DFT results

CrPdAl2 (space group P4/mmm, tetragonal); DFT-r2SCAN; reflectivity (450 nm): 49 %; reflectivity (550 nm): 45 %; reflectivity (633 nm): 49 %; reflectivity (650 nm): 49 %
DyHg (space group Pm-3m, cubic); DFT-r2SCAN; reflectivity (450 nm): 53 %; reflectivity (550 nm): 49 %; reflectivity (633 nm): 48 %; reflectivity (650 nm): 48 %
Y3Pt5Si (space group Imma, orthorhombic); DFT-r2SCAN; reflectivity (450 nm): 43 %; reflectivity (550 nm): 48 %; reflectivity (633 nm): 52 %; reflectivity (650 nm): 53 %
Mg3Pt4In (space group I4/mmm); DFT-r2SCAN; reflectivity (450 nm): 55 %; reflectivity (550 nm): 54 %; reflectivity (633 nm): 60 %; reflectivity (650 nm): 61 %
ScRu2Sn (space group P4/mmm, tetragonal); DFT-r2SCAN; reflectivity (450 nm): 42 %; reflectivity (550 nm): 48 %; reflectivity (633 nm): 45 %; reflectivity (650 nm): 44 %
Ir5Pd (space group Cmmm, orthorhombic); DFT-r2SCAN; reflectivity (450 nm): 75 %; reflectivity (550 nm): 76 %; reflectivity (633 nm): 78 %; reflectivity (650 nm): 78 %
SrAlAs (space group Pnma, orthorhombic); r2SCAN+rVV10; reflectivity (450 nm): 42 %; reflectivity (550 nm): 41 %; reflectivity (633 nm): 39 %; reflectivity (650 nm): 39 %
YZr5Ru6 (space group Cmmm); DFT-r2SCAN; reflectivity (450 nm): 47 %; reflectivity (550 nm): 48 %; reflectivity (633 nm): 54 %; reflectivity (650 nm): 55 %
SrAu7In2Si2 (space group C2/m, monoclinic); DFT-r2SCAN; reflectivity (450 nm): 60 %; reflectivity (550 nm): 63 %; reflectivity (633 nm): 64 %; reflectivity (650 nm): 64 %
Y3MgAu3In2 (space group Amm2, orthorhombic); DFT-r2SCAN; reflectivity (450 nm): 51 %; reflectivity (550 nm): 54 %; reflectivity (633 nm): 59 %; reflectivity (650 nm): 60 %
Ni2AuAl3 (space group P4/mmm); DFT-r2SCAN; reflectivity (450 nm): 61 %; reflectivity (550 nm): 54 %; reflectivity (633 nm): 57 %; reflectivity (650 nm): 57 %
TiMnCo2 (space group P4/mmm, tetragonal); DFT-r2SCAN; reflectivity (450 nm): 58 %; reflectivity (550 nm): 57 %; reflectivity (633 nm): 54 %; reflectivity (650 nm): 53 %
ZrTi4 (space group I4/m, tetragonal); DFT-r2SCAN; reflectivity (450 nm): 52 %; reflectivity (550 nm): 54 %; reflectivity (633 nm): 57 %; reflectivity (650 nm): 58 %
NiPtSi2 (space group P4mm); DFT-r2SCAN; reflectivity (450 nm): 51 %; reflectivity (550 nm): 53 %; reflectivity (633 nm): 49 %; reflectivity (650 nm): 48 %
BaYSe2 (space group R3m, rhombohedral); r2SCAN+rVV10; reflectivity (450 nm): 13 %; reflectivity (550 nm): 8 %; reflectivity (633 nm): 8 %; reflectivity (650 nm): 11 %
B2 ErMg; DFT-r2SCAN; reflectivity (450 nm): 53 %; reflectivity (550 nm): 55 %; reflectivity (633 nm): 55 %; reflectivity (650 nm): 56 %
La2PdAs (space group Cmcm, orthorhombic); r2SCAN+rVV10; reflectivity (450 nm): 37 %; reflectivity (550 nm): 40 %; reflectivity (633 nm): 37 %; reflectivity (650 nm): 38 %
Y2Pt8P (space group Amm2, orthorhombic); DFT-r2SCAN; reflectivity (450 nm): 56 %; reflectivity (550 nm): 60 %; reflectivity (633 nm): 62 %; reflectivity (650 nm): 62 %
Y2MgGa (space group P4/mmm, tetragonal); DFT-r2SCAN; reflectivity (450 nm): 54 %; reflectivity (550 nm): 54 %; reflectivity (633 nm): 60 %; reflectivity (650 nm): 60 %
CaRh2Zn9 (space group I41/amd, tetragonal); DFT-r2SCAN; reflectivity (450 nm): 59 %; reflectivity (550 nm): 60 %; reflectivity (633 nm): 63 %; reflectivity (650 nm): 64 %
Y2VB6 (space group P6/mmm, hexagonal); DFT-r2SCAN; reflectivity (450 nm): 40 %; reflectivity (550 nm): 45 %; reflectivity (633 nm): 46 %; reflectivity (650 nm): 46 %
Mg8Ag6Al (space group R-3, rhombohedral); DFT-r2SCAN; reflectivity (450 nm): 62 %; reflectivity (550 nm): 65 %; reflectivity (633 nm): 71 %; reflectivity (650 nm): 73 %
Y3Zn2Si4 (space group C2/m, monoclinic); DFT-r2SCAN; reflectivity (450 nm): 48 %; reflectivity (550 nm): 55 %; reflectivity (633 nm): 56 %; reflectivity (650 nm): 56 %
Zr2PdPt5 (space group Pbam, orthorhombic); DFT-r2SCAN; reflectivity (450 nm): 62 %; reflectivity (550 nm): 58 %; reflectivity (633 nm): 60 %; reflectivity (650 nm): 60 %
TiPdAg (space group I4mm, tetragonal); DFT-r2SCAN; reflectivity (450 nm): 45 %; reflectivity (550 nm): 45 %; reflectivity (633 nm): 48 %; reflectivity (650 nm): 47 %
La2RhCuAu (space group P21/m, monoclinic); DFT-r2SCAN; reflectivity (450 nm): 50 %; reflectivity (550 nm): 52 %; reflectivity (633 nm): 53 %; reflectivity (650 nm): 53 %
La3Rh4Ga4 (space group C2/m, monoclinic); DFT-r2SCAN; reflectivity (450 nm): 51 %; reflectivity (550 nm): 50 %; reflectivity (633 nm): 53 %; reflectivity (650 nm): 54 %
LaNi2In3 (space group P6/mmm, hexagonal); DFT-r2SCAN; reflectivity (450 nm): 42 %; reflectivity (550 nm): 49 %; reflectivity (633 nm): 55 %; reflectivity (650 nm): 56 %
La5AlS4 (space group I4/m, tetragonal); r2SCAN+rVV10; reflectivity (450 nm): 30 %; reflectivity (550 nm): 34 %; reflectivity (633 nm): 40 %; reflectivity (650 nm): 40 %
Mg3CuZn2 (space group Cmcm, orthorhombic); DFT-r2SCAN; reflectivity (450 nm): 83 %; reflectivity (550 nm): 80 %; reflectivity (633 nm): 81 %; reflectivity (650 nm): 82 %
TiRh4Ga3 (space group P4/mmm, tetragonal); DFT-r2SCAN; reflectivity (450 nm): 52 %; reflectivity (550 nm): 53 %; reflectivity (633 nm): 47 %; reflectivity (650 nm): 46 %
Dy3Cu4Si4 (space group Immm); DFT-r2SCAN; reflectivity (450 nm): 47 %; reflectivity (550 nm): 45 %; reflectivity (633 nm): 50 %; reflectivity (650 nm): 50 %